First-principles data

| Compound | Space group | System | Method | Remark | Result |
|---|---|---|---|---|---|
| Rb2Ag2SnCl6 | No. 12 | - | r2SCAN+rVV10 | - | calculated bandgap energy 2.50 eV |
| Ag4IBr3 | I-42m | - | r2SCAN+rVV10 | - | volume 30.8 Å³ per atom |
| KHfTe2 | No. 160 | - | HSE06 | - | density of electronic states g(E) within roughly 0.4 eV on either side of the Fermi level 0.388 states/eV per atom |
| platinum(001) on TiO2-terminated barium titanate (001) | - | - | r2SCAN+rVV10 | this method failed a lab check: a work of adhesion's change between two substrates | interfacial work of separation 1.57 J/m²; effective work of adhesion min(W_sep, 2γ_metal) 1.57 J/m²; Young's contact angle 112 degrees |
| CoPd4Al5 | No. 123 | (110) face, film thickness 4.2 Å | PBEsol | - | density of electronic states g(E) within roughly 0.2 eV on either side of the Fermi level 0.544 states/eV per atom; highest spin moment of any atom 0.000 μB |
| Zr2WOs3 | No. 166 | (10-17) face | r2SCAN | - | surface energy σ 2.87 J/m² |
| Ca5Ga6 | Cmmm | - | r2SCAN | - | elastic stiffness constant C44 27.5 GPa; elastic stiffness constant C55 35.6 GPa; elastic stiffness constant C66 34.9 GPa |
| La3YO6 | No. 73 | - | an estimate of Ce³⁺'s light (r2SCAN+U ΔSCF and a learned potential's force constants, scaled to measurement) | - | estimated Eem (Ce³⁺, 5d→4f) 1.74 eV |